DFT (PBEsol) predicts that PbSiGe₂ (space group P3m1) has a volume of the unit cell of 316.5 Å³ and a number of formula units Z of 3.
DFT (PBEsol) predicts that SrNiF4 (space group Cmc21) (remark: not the ground state) has a unit cell volume of 317.6 Å³ and a number of formula units Z of 4.
PET-OMAD-S (machine-learned potential) gives HfSnS₄ (space group I-4) a cell volume V of 335.9 Å³ and a number of formula units Z of 2.
PET-OMat-S+D3(BJ) (machine-learned potential) gives ScSb₂O₄Cl (space group P4/mmm) a cell volume V of 116.2 Å³ and a number of atoms in the cell of 8.